Simulation summary

formula  space group  system  theory  remark  result
Zr₂MoGe₂  P4/mbm, No. 127  -  r2SCAN  -  formation energy -0.75 eV atom⁻¹
orthorhombic lithium aluminum hexafluoride  -  -  r2SCAN  signs depend on the cell's orientation  piezoelectric charge constant (d15) 1.0 pC/N; piezoelectric charge constant (d24) -4.2 pC/N; piezoelectric charge constant (d31) -0.2 pC/N; piezoelectric charge constant (d32) -1.3 pC/N; piezoelectric charge constant (d33) 0.4 pC/N
LS2  Ccc2, No. 37  -  r2SCAN  -  energy spacing of the two uppermost valence bands 0.00 eV
Pt₃CuSnGe₃  Pm, No. 6  -  r2SCAN+rVV10  -  bulk modulus B0 124 GPa
Mg₂Rh₅SiP₂  P4/mbm, No. 127  -  r2SCAN  -  resistivity–mean free path product along the worst axis 36.2 ×10⁻¹⁶ Ω m²
open-framework elemental silicon (Si24)  -  hydrogen interstitial (Hᵢ), in the growth that favours it most  r2SCAN with HSE06 band edges  -  energy of formation for net charge +1 with the electron chemical potential at the VBM 1.38 eV; energy of formation for net charge -1 with the electron chemical potential at the VBM 2.64 eV
ZrTiSi2O8  I-4m2  -  WC  -  average volume per atom 10.4 A^3/atom
La₆Ga₁₁TaO₂₈  C2, No. 5  -  HSE06  -  calculated band gap 5.32 eV